Q: What does PBEsol + spin-orbit coupling give for HfNi$_{2}$Si$_{2}$ (I4/mmm, no. 139)?
A: The superconducting temperature at other mu star (0.10) is 0.00 K and the superconducting temperature at other mu star (0.16) is 0.00 K.

Q: What does DFT (r2SCAN) give for LaMgSi$_{2}$ (I4$_{1}$/amd, no. 141)?
A: The superconducting temperature at other mu star (0.10) is 0.00 K and the superconducting temperature at other mu star (0.16) is 0.00 K.

Task: estimate the DFT (r2SCAN) result for LaPdGa$_{6}$ (P4/mmm, no. 123).
Answer: superconducting temperature at other mu star (0.10) 1.0 K and superconducting temperature at other mu star (0.16) 0.26 K